half-Heusler ZrIrSb | r2SCAN | electron–LO-phonon coupling constant αe: 0.307 | polaron binding energy for electrons: 8.2 meV | polaron mass for electrons: 0.44 mₑ | Fröhlich α (holes): 0.379 | hole polaron binding energy: 10 meV | h⁺ polaron eff. mass: 0.65 mₑ
MgIn2TiO6 [R3] | r2SCAN | electron–LO-phonon coupling constant αe: 1.50 | polaron binding energy for electrons: 119 meV | polaron mass for electrons: 0.62 mₑ | mean LO phonon frequency ωLO: 77 meV
TlHoTe2 [R-3m] | r2SCAN+rVV10 and r2SCAN | electron–LO-phonon coupling constant αe: 1.56 | polaron binding energy for electrons: 25 meV | polaron mass for electrons: 0.76 mₑ | Fröhlich α (holes): 0.840 | hole polaron binding energy: 13 meV | h⁺ polaron eff. mass: 0.24 mₑ
CaIrO3-type Al2O3 | r2SCAN | electron–LO-phonon coupling constant αe: 2.22 | polaron binding energy for electrons: 191 meV | polaron mass for electrons: 0.58 mₑ | Fröhlich α (holes): 4.67 | hole polaron binding energy: 423 meV | mean LO phonon frequency ωLO: 84 meV
Li2TeS3 [P21/c] | r2SCAN | electron–LO-phonon coupling constant αe: 1.21 | polaron binding energy for electrons: 45 meV | polaron mass for electrons: 0.44 mₑ | Fröhlich α (holes): 1.12 | hole polaron binding energy: 41 meV | h⁺ polaron eff. mass: 0.59 mₑ
Sr2TmTaO6 [P21/c] | r2SCAN | electron–LO-phonon coupling constant αe: 2.76 | polaron binding energy for electrons: 198 meV | polaron mass for electrons: 1.5 mₑ | mean LO phonon frequency ωLO: 69 meV
Ba2AlNbO6 [Fm-3m] | r2SCAN | electron–LO-phonon coupling constant αe: 3.12 | polaron binding energy for electrons: 259 meV | polaron mass for electrons: 2.9 mₑ | Fröhlich α (holes): 3.30 | hole polaron binding energy: 274 meV | h⁺ polaron eff. mass: 3.9 mₑ
Zn2SiO5 [Imm2] | r2SCAN | electron–LO-phonon coupling constant αe: 2.09 | polaron binding energy for electrons: 132 meV | polaron mass for electrons: 0.79 mₑ | Fröhlich α (holes): 8.42 | mean LO phonon frequency ωLO: 61 meV
CuAl3P2Se2 [P-4m2] | r2SCAN | electron–LO-phonon coupling constant αe: 0.386 | polaron binding energy for electrons: 19 meV | Fröhlich α (holes): 0.566 | hole polaron binding energy: 28 meV | mean LO phonon frequency ωLO: 50 meV
BaCuF5 [Immm] | r2SCAN | electron–LO-phonon coupling constant αe: 12.8 | mean LO phonon frequency ωLO: 30 meV
SrMg5Bi4 [P-3m1] | r2SCAN+rVV10 and r2SCAN | electron–LO-phonon coupling constant αe: 0.527 | polaron binding energy for electrons: 11 meV | polaron mass for electrons: 0.30 mₑ | Fröhlich α (holes): 0.515 | hole polaron binding energy: 11 meV | mean LO phonon frequency ωLO: 22 meV
BaCa2Bi2 [P-3m1] | r2SCAN+rVV10 and r2SCAN | electron–LO-phonon coupling constant αe: 1.16 | polaron binding energy for electrons: 19 meV | polaron mass for electrons: 0.66 mₑ | Fröhlich α (holes): 1.34 | hole polaron binding energy: 22 meV | mean LO phonon frequency ωLO: 16 meV
Sr2DySbO6 [P21/c] | r2SCAN | electron–LO-phonon coupling constant αe: 2.10 | polaron binding energy for electrons: 129 meV | polaron mass for electrons: 0.63 mₑ | mean LO phonon frequency ωLO: 60 meV
NO3Br [P212121] | r2SCAN+rVV10 and r2SCAN | electron–LO-phonon coupling constant αe: 3.30 | polaron binding energy for electrons: 133 meV | Fröhlich α (holes): 4.64 | hole polaron binding energy: 204 meV | mean LO phonon frequency ωLO: 42 meV
Mg2InTaN4 [I-42m] | r2SCAN | electron–LO-phonon coupling constant αe: 1.15 | polaron binding energy for electrons: 91 meV | mean LO phonon frequency ωLO: 78 meV
Mg2Si2AsP3 [C2] | r2SCAN | electron–LO-phonon coupling constant αe: 0.274 | polaron binding energy for electrons: 14 meV | polaron mass for electrons: 0.37 mₑ | Fröhlich α (holes): 0.301 | hole polaron binding energy: 16 meV | h⁺ polaron eff. mass: 0.42 mₑ
GaAlSb2 [I-42d] | r2SCAN+rVV10 and r2SCAN | electron–LO-phonon coupling constant αe: 0.070 | polaron binding energy for electrons: 2.2 meV | Fröhlich α (holes): 0.092 | hole polaron binding energy: 3.0 meV | mean LO phonon frequency ωLO: 32 meV
LiSrBO3 [P21/c] | r2SCAN | electron–LO-phonon coupling constant αe: 2.85 | polaron binding energy for electrons: 174 meV | polaron mass for electrons: 1.0 mₑ | Fröhlich α (holes): 7.63 | mean LO phonon frequency ωLO: 59 meV
Hg3S2F2 [I213] | r2SCAN | electron–LO-phonon coupling constant αe: 2.15 | polaron binding energy for electrons: 50 meV | polaron mass for electrons: 0.52 mₑ | mean LO phonon frequency ωLO: 23 meV
Cd3Te2S [P3m1] | r2SCAN+rVV10 and r2SCAN | electron–LO-phonon coupling constant αe: 0.351 | polaron binding energy for electrons: 8.9 meV | polaron mass for electrons: 0.11 mₑ | Fröhlich α (holes): 0.797 | hole polaron binding energy: 20 meV | h⁺ polaron eff. mass: 0.68 mₑ
SrLa4Al4TiO15 [Cmmm] | r2SCAN | electron–LO-phonon coupling constant αe: 6.41 | mean LO phonon frequency ωLO: 71 meV
Zn(OH)2 [P212121] | r2SCAN | electron–LO-phonon coupling constant αe: 2.05 | polaron binding energy for electrons: 123 meV | polaron mass for electrons: 0.64 mₑ | Fröhlich α (holes): 6.19 | mean LO phonon frequency ωLO: 58 meV
AgZn2F5 [Cmcm] | r2SCAN | electron–LO-phonon coupling constant αe: 3.29 | polaron binding energy for electrons: 145 meV | polaron mass for electrons: 0.95 mₑ | mean LO phonon frequency ωLO: 42 meV
InIrSe3 [R-3] | r2SCAN+rVV10 and r2SCAN | electron–LO-phonon coupling constant αe: 0.338 | polaron binding energy for electrons: 4.5 meV | polaron mass for electrons: 0.14 mₑ | Fröhlich α (holes): 1.18 | hole polaron binding energy: 16 meV | mean LO phonon frequency ωLO: 13 meV
Sc2(CN2)3 [R-3c] | r2SCAN | electron–LO-phonon coupling constant αe: 3.19 | polaron binding energy for electrons: 248 meV | mean LO phonon frequency ωLO: 76 meV
CsC2N5 [C2/c] | r2SCAN | electron–LO-phonon coupling constant αe: 14.8 | Fröhlich α (holes): 14.8 | mean LO phonon frequency ωLO: 15 meV
zincblende CdSe | r2SCAN+rVV10 and r2SCAN | electron–LO-phonon coupling constant αe: 0.363 | polaron binding energy for electrons: 9.3 meV | polaron mass for electrons: 0.098 mₑ | Fröhlich α (holes): 0.971 | hole polaron binding energy: 25 meV | h⁺ polaron eff. mass: 0.94 mₑ
BiAl(BO3)2 [C2] | r2SCAN | electron–LO-phonon coupling constant αe: 2.78 | polaron binding energy for electrons: 176 meV | polaron mass for electrons: 1.5 mₑ | Fröhlich α (holes): 4.87 | hole polaron binding energy: 318 meV | mean LO phonon frequency ωLO: 61 meV
NdHO [P4/nmm] | r2SCAN | electron–LO-phonon coupling constant αe: 1.43 | polaron binding energy for electrons: 124 meV | polaron mass for electrons: 0.68 mₑ | Fröhlich α (holes): 1.60 | hole polaron binding energy: 138 meV | h⁺ polaron eff. mass: 0.86 mₑ
SnGe4Te4Se [R3m] | r2SCAN+rVV10 and r2SCAN | electron–LO-phonon coupling constant αe: 0.257 | polaron binding energy for electrons: 4.8 meV | Fröhlich α (holes): 0.203 | hole polaron binding energy: 3.8 meV | h⁺ polaron eff. mass: 0.17 mₑ | mean LO phonon frequency ωLO: 19 meV
KPrO2 [R-3m] | r2SCAN | electron–LO-phonon coupling constant αe: 2.89 | polaron binding energy for electrons: 176 meV | polaron mass for electrons: 1.3 mₑ | mean LO phonon frequency ωLO: 58 meV
YPO4 [P21/c] | r2SCAN | electron–LO-phonon coupling constant αe: 4.38 | polaron binding energy for electrons: 287 meV | mean LO phonon frequency ωLO: 62 meV